Simulation summary

| Formula | Space group | Functional | Result |
|---|---|---|---|
| tetragonal Mg2Sb | I4/mmm, tetragonal | r²SCAN | electrons per atom (filled shells, Sb 5s) 1.8; band centre from the Fermi level (filled shells, Sb 5s) -9.81 eV; electrons per atom (filled shells, Sb 5p) 4.8; band centre from the Fermi level (filled shells, Sb 5p) -3.09 eV |
| Nb4Fe3Si5 | Amm2 | r²SCAN | electrons per atom (filled shells, Nb 4d) 4.4; band centre from the Fermi level (filled shells, Nb 4d) -2.61 eV; electrons per atom (filled shells, Fe 3d) 6.9; band centre from the Fermi level (filled shells, Fe 3d) -2.54 eV; electrons per atom (filled shells, Si 3p) 2.9; band centre from the Fermi level (filled shells, Si 3p) -4.94 eV |
| La3Pd6Sn5 | Pmmn | r²SCAN | electrons per atom (filled shells, Sn 5s) 1.4; band centre from the Fermi level (filled shells, Sn 5s) -7.51 eV; electrons per atom (filled shells, Sn 5p) 2.7; band centre from the Fermi level (filled shells, Sn 5p) -2.66 eV |
| trigonal LaScY | P3m1, trigonal | r²SCAN | electrons per atom (filled shells, La 5d) 2.6; band centre from the Fermi level (filled shells, La 5d) -1.05 eV; electrons per atom (filled shells, La 4f) 0.1; band centre from the Fermi level (filled shells, La 4f) -0.56 eV; electrons per atom (filled shells, Y 4d) 2.1; band centre from the Fermi level (filled shells, Y 4d) -0.86 eV |
| monoclinic AcNbO6V | C2, monoclinic | r²SCAN+U | electrons per atom (filled shells, V 3d) 2.9; band centre from the valence band top (filled shells, V 3d) -3.56 eV; electrons per atom (filled shells, O 2p) 4.8; band centre from the valence band top (filled shells, O 2p) -3.48 eV |
| monoclinic MnS4Ti | P2/m, monoclinic | r²SCAN+rVV10 | electrons per atom (filled shells, Mn 3d) 5.3; band centre from the valence band top (filled shells, Mn 3d) -3.78 eV; electrons per atom (filled shells, Ti 3d) 2.6; electrons per atom (filled shells, S 3p) 4.5; band centre from the valence band top (filled shells, S 3p) -3.23 eV |
| tetragonal Ge2RuSc2 | P4/mbm, tetragonal | r²SCAN | electrons per atom (filled shells, Ge 4p) 3.1; band centre from the Fermi level (filled shells, Ge 4p) -3.20 eV |
| tetragonal Ga3NiSr2Zn4 | P-4m2, tetragonal | r²SCAN | electrons per atom (filled shells, Ni 3d) 9.1; band centre from the Fermi level (filled shells, Ni 3d) -1.34 eV; electrons per atom (filled shells, Zn 3d) 10; band centre from the Fermi level (filled shells, Zn 3d) -7.39 eV; electrons per atom (filled shells, Ga 4s) 1.6; band centre from the Fermi level (filled shells, Ga 4s) -6.34 eV |
| Y6Ni2Ag | Immm | r²SCAN | electrons per atom (filled shells, Y 4d) 2.1; band centre from the Fermi level (filled shells, Y 4d) -1.40 eV; electrons per atom (filled shells, Ni 3d) 8.9; band centre from the Fermi level (filled shells, Ni 3d) -2.04 eV; electrons per atom (filled shells, Ag 4d) 9.7; band centre from the Fermi level (filled shells, Ag 4d) -5.04 eV |
| Bi2MoO6 | Cmce | r²SCAN | electrons per atom (filled shells, Bi 6s) 1.8; band centre from the valence band top (filled shells, Bi 6s) -7.98 eV; electrons per atom (filled shells, Bi 6p) 1.3; band centre from the valence band top (filled shells, Bi 6p) -3.32 eV; electrons per atom (filled shells, Mo 4d) 3.3; band centre from the valence band top (filled shells, Mo 4d) -4.37 eV |
| hexagonal C2SbSnTi4 | P-6m2, hexagonal | r²SCAN | electrons per atom (filled shells, C 2p) 3.4; band centre from the Fermi level (filled shells, C 2p) -3.72 eV; electrons per atom (filled shells, Sb 5s) 1.6; band centre from the Fermi level (filled shells, Sb 5s) -10.23 eV; electrons per atom (filled shells, Sb 5p) 3.5; band centre from the Fermi level (filled shells, Sb 5p) -4.10 eV |
| tetragonal AcO4SrV | I4mm, tetragonal | r²SCAN+U | electrons per atom (filled shells, Ac 6d) 1.1; band centre from the valence band top (filled shells, Ac 6d) -3.93 eV; electrons per atom (filled shells, Ac 5f) 0.4; band centre from the valence band top (filled shells, Ac 5f) -3.42 eV; electrons per atom (filled shells, V 3d) 3.1; band centre from the valence band top (filled shells, V 3d) -2.34 eV |